Simulation summary

crystal & space group & system & method & remark & calculated smallest direct gap [eV] \\
\hline
In$_3$Ga$_3$P$_5$As & P3m1, No. 156 & -1% [1$\bar{1}$00] uniaxial strain & HSE06@PBE & - & 1.313 \\
RbNaZnS2 & C2/c & +1.8% shear strain between [010] and [100] & RS-DDH+SOC & - & 4.230 \\
CdZn4Se4Te & R3m & - & rMS-RPBEl & doubtful: the gap is so narrow that the bands may be crossed or inverted & 0.030 \\
Sn$_2$GeSe$_3$ & P3m1, No. 156 & - & LDA+SOC & doubtful: the gap is so narrow that the bands may be crossed or inverted & 0.074 \\
Br3CsMg & #194 & (10-10) slab, 6.5 Å slab & HSE06 hybrid DFT & - & 5.364 \\
CsAgH$_2$I$_4$ & I422, No. 97 & same cell size and shape as CsKH$_2$I$_4$ & TPSSh & - & 1.724 \\
Cd4HgS5 & R3m & - & revM06 & - & 2.933 \\
C6H9FO4 & P212121 & at 6 GPa & HSE06+D3(BJ) & - & 5.922 \\